Crystal & Space group & Functional & Result \\
\hline
Ni3PtCo3Fe & P-4m2, no. 115 & MACE-MPA-0 (machine-learned potential) & conventional cell volume (8 atoms) 93.99 Å³; volume per atom 11.75 Å³ \\
ZnTi2La & P4/mmm, no. 123 & MS-PBEl & unit cell volume 80.36 Å³; number of formula units Z 1 \\
FeMnAs & F-43m, no. 216 & DFT-PBEsol & unit cell volume 159.3 Å³; number of atoms in the cell 12 \\
Ti2Se & P4/nmm & HSE12s+SOC & cell volume V (Z = 2) 112.6 Å³ \\
Zn2Pb3Se2Te3 & Cm, no. 8 & MACE-MPA-0 (machine-learned potential) & unit-cell volume 682.3 Å³; number of atoms in the cell 20 \\
In4BiS3 & I4/mmm & DFT-r2SCAN & volume of the unit cell (16 atoms) 394.0 Å³; volume per atom 24.62 Å³ \\
Ga2CdPtBa & I-4m2, no. 119 & DFT-PBEsol & unit cell volume 222.9 Å³; number of atoms in the cell 10; volume per atom 22.29 Å³ \\
GaNiBa & P-6m2, no. 187 & DFT-PBEsol & volume of the unit cell 72.28 Å³; number of atoms in the cell 3 \\